DFT results

When Pt-for-Ti substitution at the TiN/InP interface, TiN(001) ∥ InP(001) (1.43×10¹⁴ per cm²) is calculated with hybrid DFT (HSE06) (remark: the Fermi level reaches a band edge; a coarse k-mesh; an idealized interface; the same calculation in r2SCAN failed its lab check on Si and Ge), the Schottky barrier height change for electrons relative to the clean interface is -0.24 eV.

We ran hybrid DFT (HSE06) on Ga-for-Si substitution at the TiSi₂(111)/Si(001) interface, TiSi₂ in the C54 phase (1.12×10¹⁴ per cm²) (remark: an idealized interface; the same calculation in r2SCAN failed its lab check) and found that its Schottky barrier height change for electrons relative to the clean interface is 0.01 eV.

When S substituting for Si at the PtSi(001)/Si(001) interface (0.84×10¹⁴ per cm²) is calculated with hybrid DFT (HSE06) (remark: another sort of site lies lower; an idealized interface; the same calculation in r2SCAN failed its lab check), the Schottky barrier height change for electrons relative to the clean interface is -0.41 eV.

When F interstitial at the NiGe(101)/Ge(111) interface (1.79×10¹⁴ per cm²) is calculated with DFT (r2SCAN) (remark: another sort of site lies lower; the Fermi level reaches a band edge; an idealized interface; this method failed its lab check), the Schottky barrier height change for electrons relative to the clean interface is 0.12 eV.

We ran hybrid DFT (HSE06) on Ge→C substitution at the NiGe(212)/Ge(001) junction interface (1.55×10¹⁴ per cm²) (remark: another sort of site lies lower; a coarse k-mesh; this method puts another site lower; a lone dopant may differ; an idealized interface; the same calculation in r2SCAN failed its lab check) and found that its Schottky barrier height change for electrons relative to the clean interface is 0.01 eV.